Calculated properties

TiTeSe4O12 (space group P-1, no. 2) | DFT-r2SCAN (remark: doubtful: the cell and its end members may not have kept one structure) | TeSe2O6–TiSe2O6 mixing energy (P21/c endmembers as reference): 1.665 meV/atom